DFT results

- Ta2O5 in Cmmm: r2SCAN+D3(BJ)-ATM unit cell volume (14 atoms) 192.4 Å³, volume per atom 13.74 Å³
- Rb3InAs2 in Ibam: r2SCAN+rVV10 conventional cell volume 864.5 Å³, number of atoms in the cell 24, volume per atom 36.02 Å³
- pyrite-type RhSe2 in Pa-3: r²SCAN conventional cell volume 221.4 Å³, number of atoms in the cell 12, volume per atom 18.45 Å³
- TaNbO5 in Pmn21: MACE-MPA-0+D3(BJ) (machine-learned potential) volume of the unit cell 199.6 Å³, number of formula units Z 2, volume per atom 14.26 Å³
- TaPt5 in C2/m: rVV10 unit cell volume 197.2 Å³, number of formula units Z 2, volume per atom 16.44 Å³
- ScV2O6 in Cm: r2SCAN+U cell volume V 240.5 Å³, number of formula units Z 2
- Al5InP4As2 in Cm: LDA unit cell volume (24 atoms) 516.2 Å³, volume per atom 21.51 Å³
- Pb5Sn2Se7 in C2/m: PBEsol unit cell volume 779.5 Å³, number of atoms in the cell 28
- Ba3MgTe2S3 in P63/m: HSEsol unit cell volume (Z = 2) 531.7 Å³
- CaTcF6 in R-3: PET-MAD-S 1.6 (machine-learned potential) conventional cell volume (hexagonal axes, 24 atoms) 439.4 Å³, volume per atom 18.31 Å³
- brannerite-type CuV2O6 in C2/m: r²SCAN unit cell volume 198.2 Å³, number of formula units Z 2
- HfMo2Mn in R-3m: r²SCAN unit cell volume (hexagonal axes) 1198 Å³, number of atoms in the cell 72
- PbZn4Se5 in I-4m2: r²SCAN cell volume V 509.4 Å³, number of atoms in the cell 20
- Gd3GaC in Pm-3m: PET-OMat-S (machine-learned potential) unit cell volume (5 atoms) 118.7 Å³
- Sr2OTe in R-3m: SevenNet-0 (machine-learned potential) unit cell volume (hexagonal axes) 319.0 Å³, number of atoms in the cell 12
- ordered Mo0.5W0.5Co3 in Cmmm: r²SCAN (remark: doubtful) cell volume V 183.8 Å³, number of atoms in the cell 16
- Ag2ZnSi2 in C2/m: vdW-DF2 (remark: doubtful: this method may have relaxed the cell to another structure than the given one) unit cell volume (Z = 2) 213.9 Å³
- Bi2GeO5 in Cmc21: MACE-MPA-0 (machine-learned potential) cell volume (Z = 4) 487.8 Å³
- LaAu3O4 in Pm-3n: r²SCAN volume of the conventional unit cell 235.5 Å³, number of atoms in the cell 16
- CsCl-type PdMn: PET-OMat-S (machine-learned potential) (remark: not the ground state) unit cell volume 30.42 Å³, number of atoms in the cell 2
- ordered In0.5Al0.5N in I-42d: LDA cell volume V 199.0 Å³, number of atoms in the cell 16
- CuInTe2 in I-42d: r2SCAN+rVV10 unit cell volume 476.8 Å³, number of formula units Z 4, volume per atom 29.80 Å³
- TaSi5Ge6 in C222: PBEsol unit cell volume 532.5 Å³, number of formula units Z 2
- Y2C electride: mBEEF cell volume (hexagonal axes, Z = 3) 209.0 Å³